Calculated properties

formula	space group	method	result
hexagonal Mo$_{2}$Zr$_{2}$C$_{3}$As	P6$_{3}$/mmc, No. 194	PBEsol	unit cell volume 203.8 Å³; number of atoms in the cell 16
monoclinic Sn$_{2}$AuAg	P2$_{1}$/m, No. 11	r2SCAN	unit cell volume 178.2 Å³; number of formula units Z 2
rhombohedral VNa$_{3}$OS$_{3}$	R3m, No. 160	r2SCAN+rVV10	cell volume V (hexagonal axes) 467.5 Å³; number of formula units Z 3
monoclinic SnAu$_{4}$SiS$_{6}$	Cm, No. 8	r2SCAN	volume of the unit cell 608.5 Å³; number of formula units Z 2
hexagonal HgAuTa$_{4}$C$_{2}$	P$\bar{6}$m2, No. 187	PET-OMAD-S (machine-learned potential)	unit-cell volume 117.9 Å³; number of atoms in the cell 8; volume per atom 14.73 Å³
monoclinic Cr$_{2}$CoLi$_{3}$O$_{6}$	C2/m, No. 12	r2SCAN+U	unit cell volume (Z = 2) 203.5 Å³
SrLaAg2Si2	P-3m1	r2SCAN+SOC	unit cell volume 146.4 Å³; number of atoms in the cell 6
orthorhombic Sn$_{4}$SrBaO$_{6}$	Amm2, No. 38	r2SCAN	unit cell volume 475.2 Å³; number of formula units Z 2
CuZn10GaS12	P31m	r2SCANh	unit cell volume 469.0 Å³; number of atoms in the cell 24; volume per atom 19.54 Å³
orthorhombic ordered In$_{1.5}$Ga$_{1.5}$AsBi$_{2}$	Pmm2, No. 25	r2SCAN	volume of the unit cell (12 atoms) 381.3 Å³; volume per atom 31.77 Å³
WAl3	Fmmm	EAM (force field)	unit cell volume (16 atoms) 269.0 Å³; volume per atom 16.81 Å³
triclinic Zn$_{2}$HgPbTe$_{2}$Se$_{2}$	P1, No. 1	PBEsol	cell volume V (8 atoms) 232.3 Å³
tetragonal zirconium(IV) oxide	P4$_{2}$/nmc, No. 137	SCAN	cell volume V 67.55 Å³; number of formula units Z 2
tetragonal Ag$_{2}$Lu	I4/mmm, No. 139	r2SCAN	unit cell volume (Z = 2) 120.3 Å³
monoclinic Sr$_{2}$Ca$_{7}$O$_{18}$H$_{16}$	C2/m, No. 12	r2SCAN	unit cell volume 992.4 Å³; number of formula units Z 2
C16 CuAl$_{2}$	-	PBEsol	unit cell volume (Z = 4) 173.4 Å³
Mg7Al	P-6m2	PET-OMAD-S (machine-learned potential)	cell volume V 171.7 Å³; number of atoms in the cell 8
wurtzite gallium mononitride	-	HSE06+D3	unit-cell volume (4 atoms) 44.48 Å³; volume per atom 11.12 Å³
tetragonal GaTi	P4/mmm, No. 123	OFR2	unit cell volume (Z = 3) 100.2 Å³
hexagonal NiScAs	P6$_{3}$/mmc, No. 194	r2SCAN	cell volume 189.6 Å³; number of atoms in the cell 12; volume per atom 15.80 Å³
beta-dipotassium sulfate	-	r2SCAN	cell volume V 429.8 Å³; number of formula units Z 4; volume per atom 15.35 Å³
tetragonal PuNp$_{4}$S$_{5}$	I4/m, No. 87	r2SCAN	volume of the conventional unit cell (20 atoms) 451.4 Å³
tetragonal CdRbP	P4/nmm, No. 129	optPBE-vdW	conventional cell volume (Z = 2) 169.8 Å³
Rb2TeSeS4	P1	PET-OMAD-S (machine-learned potential)	unit cell volume (8 atoms) 242.8 Å³
orthorhombic SiWO$_{4}$	Cmmm, No. 65	PBEsol	cell volume 112.1 Å³; number of atoms in the cell 12; volume per atom 9.341 Å³
tetragonal Co$_{5}$TaSc$_{4}$	P4/mmm, No. 123	r2SCAN	cell volume (10 atoms) 153.6 Å³
tetragonal Zn$_{2}$SiTe$_{4}$	I$\bar{4}$, No. 82	r2SCAN+rVV10	cell volume 406.8 Å³; number of formula units Z 2
orthorhombic ordered W$_{0.25}$Mo$_{0.75}$N	Pmm2, No. 25	PET-MAD-S 1.6 (machine-learned potential)	cell volume (8 atoms) 80.78 Å³
2-MnP4	P-1	revPBE	unit cell volume 148.5 Å³; number of atoms in the cell 10; volume per atom 14.85 Å³
orthorhombic PtMg$_{7}$Ca$_{24}$O$_{32}$	Fmmm, No. 69	PBE0	unit cell volume 3277 Å³; number of atoms in the cell 256
hexagonal AuUGe	P6$_{3}$/mmc, No. 194	r2SCAN	volume of the conventional unit cell 265.9 Å³; number of atoms in the cell 12
Mg5Cu3Sb5	P3m1	r2SCAN	unit cell volume (13 atoms) 287.6 Å³; volume per atom 22.12 Å³